Simulation summary

r2SCAN run on Ti2V3Fe (R-3m, No. 166) finished: average volume per atom = 14.0 Å³/atom
HSE06 run on Li4ZnN3H3 (Imm2) finished: computed band gap = 3.49 eV